Formula & Symmetry & Functional & Result \\
\hline
ZnRhIrV & Imm2 & vdW-DF2 & volume of the unit cell 119.2 Å³; number of atoms in the cell 8; volume per atom 14.90 Å³ \\
SnSiO$_{4}$ & Cmcm & HSE06 & volume of the unit cell (24 atoms) 283.2 Å³ \\
AlIn$_{2}$P$_{2}$As & P3m1 & MACE-MPA-0 (machine-learned potential) & volume of the unit cell (Z = 1) 152.8 Å³ \\
NiPdSi & P3m1 & SevenNet-l3i5 (machine-learned potential) & volume of the unit cell (Z = 2) 79.23 Å³ \\
MnPO$_{3}$ & C2/m & rev-vdW-DF2 & volume of the unit cell (20 atoms) 238.2 Å³; volume per atom 11.91 Å³ \\
Hg$_{4}$CdS$_{5}$ & F222 & PBE & volume of the unit cell 1073 Å³; number of atoms in the cell 40 \\
Sc$_{2}$InLa$_{5}$O$_{12}$ & P1 & PBEsol & volume of the unit cell 311.0 Å³; number of atoms in the cell 20 \\
WSnO$_{5}$ & Pmn2$_{1}$ & PBEsol & volume of the unit cell 197.1 Å³; number of atoms in the cell 14; volume per atom 14.08 Å³ \\